First-principles data

DFT-r2SCAN predicts that CuNiBa₂P₂ (P6̄m2) has an energy above hull of 86 meV/atom, a cohesive energy of 4.10 eV/atom, a states at Fermi level of 0.33 per eV per atom, an unenhanced Sommerfeld coefficient of 4.62 mJ/(mol K²) and a density of 5.60 g/cm³.

DFT-r2SCAN gives Nb3Mo2Rh (Cmmm) an energy above hull of 12 meV/atom, a cohesive energy of 6.24 eV/atom, a states at Fermi level of 0.54 per eV per atom, an unenhanced Sommerfeld coefficient of 7.68 mJ/(mol K²) and a density of 9.66 g/cm³.

DFT-r2SCAN predicts that Zr3Pd3Al2 (P63/mcm) has an energy above hull of 30 meV/atom, a cohesive energy of 5.31 eV/atom, a states at Fermi level of 0.69 per eV per atom, an unenhanced Sommerfeld coefficient of 12.96 mJ/(mol K²) and a density of 7.51 g/cm³.

DFT-r2SCAN gives RhThLiGe₂ (I4̄m2) an energy above hull of 0.0 meV/atom, a cohesive energy of 4.93 eV/atom, a states at Fermi level of 0.59 per eV per atom, an unenhanced Sommerfeld coefficient of 7.00 mJ/(mol K²), a density of 8.86 g/cm³ and a formation energy with spin-orbit coupling of -0.787 eV/atom.

DFT-r2SCAN predicts that ZnFe₃Nb₂ (P6₃/mmc) has an energy above hull of 22 meV/atom, a cohesive energy of 4.78 eV/atom, a states at Fermi level of 0.84 per eV per atom, an unenhanced Sommerfeld coefficient of 11.88 mJ/(mol K²) and a density of 8.42 g/cm³.

DFT-r2SCAN gives Ni₅YbSi₃ (Pnma) an energy above hull of 0.0 meV/atom, a cohesive energy of 5.03 eV/atom, a states at Fermi level of 0.80 per eV per atom, an unenhanced Sommerfeld coefficient of 16.92 mJ/(mol K²), a density of 8.02 g/cm³ and a formation energy with spin-orbit coupling of -0.674 eV/atom.

DFT-r2SCAN gives CdAgMgY (F4̄3m) an energy above hull of 0.0 meV/atom, a cohesive energy of 2.77 eV/atom, a states at Fermi level of 0.46 per eV per atom, an unenhanced Sommerfeld coefficient of 4.32 mJ/(mol K²) and a density of 6.30 g/cm³.

DFT-r2SCAN gives Pd₄Hf₃As₄ (Pm) an energy above hull of 0.0 meV/atom, a cohesive energy of 5.12 eV/atom, a states at Fermi level of 0.08 per eV per atom, an unenhanced Sommerfeld coefficient of 2.1 mJ/(mol K²), a density of 10.61 g/cm³ and a formation energy with spin-orbit coupling of -0.842 eV/atom.

DFT-r2SCAN gives Mg2InSn3 (P4/mmm) an energy above hull of 121 meV/atom, a cohesive energy of 2.61 eV/atom, a states at Fermi level of 0.43 per eV per atom, an unenhanced Sommerfeld coefficient of 6.12 mJ/(mol K²), a density of 5.78 g/cm³ and a formation energy with spin-orbit coupling of -0.007 eV/atom.

DFT-r2SCAN gives GaCuSrSi₂ (I4̄m2) an energy above hull of 50 meV/atom, a cohesive energy of 3.92 eV/atom, a states at Fermi level of 0.16 per eV per atom, an unenhanced Sommerfeld coefficient of 1.85 mJ/(mol K²) and a density of 4.99 g/cm³.

DFT-r2SCAN gives Pd2Cu2Au (C2/m) an energy above hull of 26 meV/atom, a cohesive energy of 3.99 eV/atom, a states at Fermi level of 0.30 per eV per atom, an unenhanced Sommerfeld coefficient of 3.55 mJ/(mol K²), a density of 12.6 g/cm³ and a formation energy with spin-orbit coupling of -0.117 eV/atom.

DFT-r2SCAN predicts that In₂CoLa₆C (R3̄) has an energy above hull of 83 meV/atom, a cohesive energy of 4.41 eV/atom, a states at Fermi level of 0.71 per eV per atom, an unenhanced Sommerfeld coefficient of 16.7 mJ/(mol K²) and a density of 6.34 g/cm³.

DFT-r2SCAN gives Al₉Mg₂Ca (R3̄m) an energy above hull of 29 meV/atom, a cohesive energy of 3.22 eV/atom, a states at Fermi level of 0.42 per eV per atom, an unenhanced Sommerfeld coefficient of 11.9 mJ/(mol K²) and a density of 2.42 g/cm³.

r2SCAN+rVV10 gives BiRhSr (P2₁/m) an energy above hull of 108 meV/atom, a cohesive energy of 4.02 eV/atom, a states at Fermi level of 0.43 per eV per atom, an unenhanced Sommerfeld coefficient of 3.00 mJ/(mol K²), a density of 7.51 g/cm³ and a formation energy with spin-orbit coupling of -0.557 eV/atom.

DFT-r2SCAN gives SnIrLu (P6̄2m) an energy above hull of 0.0 meV/atom, a cohesive energy of 5.79 eV/atom, a states at Fermi level of 0.56 per eV per atom, an unenhanced Sommerfeld coefficient of 3.99 mJ/(mol K²), a density of 13.3 g/cm³ and a formation energy with spin-orbit coupling of -0.880 eV/atom.

DFT-r2SCAN predicts that Al₂Ga₃Ca₂ (C2/m) has an energy above hull of 83 meV/atom, a cohesive energy of 3.23 eV/atom, a states at Fermi level of 0.28 per eV per atom, an unenhanced Sommerfeld coefficient of 4.62 mJ/(mol K²) and a density of 3.88 g/cm³.